Simulation summary

BaAgV2F11 [I4/m] by PBE+U → unit cell volume 771.0 Å³, number of atoms in the cell 60
Ta₃Co₇NiAl [P3m1] by HSEsol (remark: doubtful: the cell isn't fully relaxed) → unit cell volume 153.3 Å³, number of atoms in the cell 12, volume per atom 12.78 Å³
B2 CoBe by revTPSS → unit cell volume 16.88 Å³, number of formula units Z 1
RuIr [P4/mmm] by PBEsol → unit cell volume 27.39 Å³, number of atoms in the cell 2
SrH₄O₂BrCl [Cm] by MS0 → unit cell volume (Z = 2) 331.5 Å³
Al₅As₃S₃ [Cm] by r2SCAN+rVV10 → unit cell volume (Z = 2) 488.8 Å³
Ag2In3 [P-3m1] by r2SCAN → unit cell volume (Z = 1) 114.4 Å³, volume per atom 22.88 Å³
LaPt₄Zn [Cmmm] by LDA → unit cell volume (12 atoms) 211.2 Å³
K2ScH5 [P4/mmm] by PET-OMat-S (machine-learned potential) → unit cell volume (Z = 1) 159.3 Å³
YRu2Cu3 [P6/mmm] by PBEsol → unit cell volume (6 atoms) 89.67 Å³
ScCuSSe [P3m1] by MS1 → unit cell volume 79.49 Å³, number of atoms in the cell 4
Ba₂TiPbO₆ [Fm-3m] by SevenNet-l3i5 (machine-learned potential) → unit cell volume 589.5 Å³, number of atoms in the cell 40
TiSn2NbSe8 [P3m1] by HSE06+D3(BJ) → unit cell volume (Z = 1) 269.5 Å³, volume per atom 22.46 Å³
ZnSiO₃ [C2/m] by rigid-ion Morse (force field) (remark: doubtful: it relaxed to a cell whose proportions differ from the given one's by over 8%) → unit cell volume (20 atoms) 215.6 Å³
Zr₃Al [Pm-3n] by PBEsol → unit cell volume 164.6 Å³, number of atoms in the cell 8
BaSrRu2O6 [Imm2] by MACE-MPA-0 (machine-learned potential) → unit cell volume 260.2 Å³, number of formula units Z 2, volume per atom 13.01 Å³
Li₇TaO₆ [R3] by r2SCAN+SOC → unit cell volume (hexagonal axes) 383.9 Å³, number of formula units Z 3
BaSnS₃ [Pnma] by r2SCAN+rVV10 → unit cell volume 488.6 Å³, number of formula units Z 4
CrTe₂ [Pnnm] by PBEsol (remark: not the ground state) → unit cell volume 138.8 Å³, number of formula units Z 2, volume per atom 23.13 Å³
BaSrZr₂O₆ [R3m] by PBE → unit cell volume (hexagonal axes) 450.9 Å³, number of formula units Z 3, volume per atom 15.03 Å³
FeSeS [Pmn2₁] by PBE → unit cell volume 90.51 Å³, number of formula units Z 2, volume per atom 15.09 Å³
In₃GaO₆ [R3] by r2SCAN → unit cell volume (hexagonal axes) 356.7 Å³, number of formula units Z 3
TaWB₂ [Pmmn] by PBE → unit cell volume 87.28 Å³, number of atoms in the cell 8
LiGaO₂ [P4/mmm] by LAK → unit cell volume (Z = 1) 34.08 Å³, volume per atom 8.519 Å³